r2SCAN+U gives SrCo(PO4)2 in R-3 an absolute value of the nuclear quadrupole coupling constant of cobalt of 128 MHz, a highest-frequency Co NQR line of 27.4 MHz, a Vzz(P) of -1.68 ×10²¹ V/m² and a P quadrupolar asymmetry parameter ηQ of 0.00.

r²SCAN gives LaMg4Pd in Pmma an absolute value of the nuclear quadrupole coupling constant of palladium of 93.4 MHz and a highest-frequency Pd NQR line of 25.7 MHz.

r²SCAN predicts that BiCuMg30O32 in P4/mmm has an absolute value of the nuclear quadrupole coupling constant of copper of 1.30 MHz and a highest-frequency Cu NQR line of 0.648 MHz.

r²SCAN gives TaNb2Pd in P4mm an absolute value of the nuclear quadrupole coupling constant of palladium of 102 MHz and a highest-frequency Pd NQR line of 30.7 MHz.

r²SCAN gives BaZn2Ga6 in P4/mmm an absolute value of the nuclear quadrupole coupling constant of zinc of 11.0 MHz and a highest-frequency Zn NQR line of 3.30 MHz.

r²SCAN predicts that CaNi4Cu in P-6m2 has an absolute value of the nuclear quadrupole coupling constant of copper of 23.0 MHz and a highest-frequency Cu NQR line of 11.5 MHz.

r²SCAN predicts that BaLa2Mn6Si6 in I4/mmm has an absolute value of the nuclear quadrupole coupling constant of lanthanum of 1.44 MHz and a highest-frequency La NQR line of 0.308 MHz.

r²SCAN gives Ga-1212 (Sr2YCu2GaO7) an absolute value of the nuclear quadrupole coupling constant of gallium of 38.6 MHz and a highest-frequency Ga NQR line of 19.4 MHz.